First-principles data

stannite-type Cu2ZnSiS4, vacancy on the copper sublattice | HSE06 | acceptor ionization energy (0/-1): 0.15 eV | (0/-1) acceptor level below the conduction band: 2.39 eV
trigonal Zr10CoBi6 (P-31m) | r²SCAN | dNN(Zr–Co): 2.53 Å | closest Zr–Zr contact distance: 2.97 Å | dNN(Zr–Bi): 2.99 Å
rhombohedral Bi6SiTe10(0001) surface (R-3m), Te termination above Bi, Te, Bi, Te, Te, Bi, Te and Si, from the bulk band edges | HSE06 | surface electron affinity χ: 4.3 eV
Li2MnCl4 (Imma) | HSE06 | calculated lowest direct bandgap: 5.19 eV
tetragonal TiPd9Zn2 (P4/mmm) | r²SCAN | free-carrier plasma frequency: 4.20 eV | vF,rms: 3.40 ×10⁵ m/s | ρ0λ product: 11.2 ×10⁻¹⁶ Ω m² | ħω_p,min: 2.98 eV | max. plasma freq.: 4.69 eV | ρ × λ (best axis): 9.45 ×10⁻¹⁶ Ω m²
triclinic NbV7Mo4 (P-1) | r²SCAN | free-carrier plasma frequency: 5.69 eV | vF,rms: 3.90 ×10⁵ m/s | ρ0λ product: 6.72 ×10⁻¹⁶ Ω m² | ħω_p,min: 4.70 eV | max. plasma freq.: 6.64 eV | ρ × λ (best axis): 4.98 ×10⁻¹⁶ Ω m²
orthorhombic V2NiSi2 (Immm) | HISS | lowest optical-branch frequency at the BZ center (negative for an imaginary mode): 89.51 cm^-1
tetragonal Mn4Cu3Ga (P4/mmm) | r²SCAN | modulus of rigidity (G): 55 GPa | Young's modulus: 141 GPa
monoclinic Rb4Zr6CCl18(110) surface (C2/m), Rb termination above Cl and Cl, from the bulk band edges | r2SCAN+rVV10 | surface ionisation energy: 4.6 eV
PdAuNiSn (P3m1) | PBEsol | density of states within about 0.2 eV of the Fermi energy: 0.492 states/eV per atom | avg. Fermi velocity vF: 4.703 10⁵ m/s | GH: 13.63 GPa | modulus of elasticity (Hill average): 39.46 GPa | C11: 133.8 GPa | C12: 127.3 GPa
LiAlB14 (Imma) | r2SCAN shifted to the HSE06 gap | static refractive index n(0): 2.84 | high-frequency dielectric constant: 8.06 | 589 nm refractive index: 2.99 | static electronic birefringence: 0.028 | refractive-index anisotropy at 589 nm: 0.054 | direct optical absorption onset E_onset at 1 μm⁻¹: 2.97 eV
Fe3Pd2Pt2 (C2/m) | r²SCAN | ρλ along the worst axis: 16.1 ×10⁻¹⁶ Ω m² | transport spin polarization: 53 %
tetragonal Ti2Co2SnSe(001) surface (P-4m2), nonmagnetic calculation | r²SCAN (remark: may be polar) | E_surf: 2.0 J m-2
tetragonal Sn (110)/rhombohedral AgScO2 (0001) stack | r2SCAN+rVV10 | minimum atom–atom distance between film and substrate: 2.07 Å | interface dipole potential: 1.30 eV
orthorhombic ordered Hf1.5Zr0.5Co (Fmm2) | r²SCAN | ρλ along the worst axis: 21.6 ×10⁻¹⁶ Ω m²
monoclinic B4TeO8 (C2/c), 600 K | r²SCAN | intragrain lattice thermal conductivity along a for a grain size of 100 nm: 3.6 W m-1 K-1 | κL ∥ b (within one 100 nm grain): 4.5 W m-1 K-1 | lattice thermal conductivity along the c axis within a single 100 nm grain: 4.5 W m-1 K-1
hexagonal Cr4AlSiC2 (P-6m2) | r²SCAN | zz component of the C electric-field-gradient tensor in its principal axis system: 0.58 ×10²¹ V/m² | asymmetry parameter of the electric field gradient at C: 0.42
rhombohedral ScAl2CNO (R-3m), under uniaxial strain of +3% in the [11-20] direction | r²SCAN | lowest optical-branch frequency at the BZ center (negative for an imaginary mode): 116.5 cm^-1
tetragonal HoCuAs2 (P4/nmm) | r²SCAN | theoretical density: 8.54 g/cm3
cubic TiCu5 (F-43m) | r2SCAN+rVV10 | V/N: 12 A^3/atom
KNaTiO3 (C2/c), at 300 K | r²SCAN | median speed of heat-carrying phonons along the lowest-κ direction: 2.2 km s⁻¹ | median relaxation time τ of the heat carriers in the most thermally resistive direction: 6.4 ps
orthorhombic BaBAsS4 (Pnma) | r2SCAN+rVV10 | calculated Eg: 2.7 eV
triclinic AuIn3O6 (P-1) | r2SCAN + SOC | r2SCAN band gap with spin-orbit coupling: 1.64 eV
tetragonal Sc4FeRh5 (P4/mmm) | r²SCAN | mean atoms-in-molecules (AIM) charge on Sc: 1.57 e | mean atoms-in-molecules (AIM) charge on Fe: 0.63 e | mean atoms-in-molecules (AIM) charge on Rh: -1.38 e
orthorhombic MnGeN2 (Pna21) | r²SCAN | V/N: 12 A^3/atom
hexagonal Sc4GaSnN2 (P-6m2) | r²SCAN | calculated Eg: 0.0 eV
orthorhombic Bi2TeO6 (Cmce) | r2SCAN shifted to the HSE06 gap | refractive index along the a axis at 589 nm: 2.31 | nb(589 nm): 2.30 | n (E ∥ c, λ = 589 nm): 2.37
PtO2 (P63mc) | HSE06 | calculated bandgap in the monolayer limit: 3.47 eV
monoclinic Li2UTe3 (C2/m) | r²SCAN | largest local spin magnetic moment μ_spin: 2.253 μB
orthorhombic NbTe5 (Cmcm) | r2SCAN+rVV10 | theoretical density: 6.27 g/cm3
tetragonal CrTiNbO6 (P42nm) | HSE06 | high-frequency dielectric constant: 5.71 | refractive index (RI): 2.39 | birefringence Δn: 0.173 | sub-bandgap reflectance: 0.168 | optical polarizability: 14.1 Å³ per formula unit
Ge3Te2Se (P-3m1) | HSE06 + SOC | intrinsic conductivity per unit relaxation time (σ/τ) at T = 900 K: 2.5 ×10¹⁸ per Ω m s